CsCrP2Se7 [C2] by HSEsol (remark: other calculations of this phase find no net moment) → net moment 3.00 μB/formula unit
Ba2SrSbO6 [R-3] by r²SCAN → magnetic moment per formula unit 1.0 μB